Computed values

crystal & space group & system & method & random phase approximation (RPA) energy difference, α-NaFeO$_2$-type minus given structure [meV/atom] & magnitude of the RPA total-energy difference relative to the α-NaFeO$_2$-type phase [meV/atom] \\
\hline
lithium gallium oxide LiGaO$_2$ & I-42d, tetragonal & type: NaFeO2 & the RPA on a second structure type (on r²SCAN's orbitals) & 34 & 34 \\